Computed values

Crystal & Symmetry & Method & Result \\
\hline
Al$_3$GaSr$_3$ & C2/m, #12 & r2SCAN meta-GGA & worst-axis resistivity scaling figure of merit ρ$_0$ × λ 97.6 ×10⁻¹⁶ Ω m² \\
Au$_2$CaGe$_2$ & I4/mmm, #139 & r2SCAN meta-GGA & optical dielectric constant (real part, 633 nm) 5.0; imaginary part of the dielectric constant at a wavelength of 633 nm 9.3 \\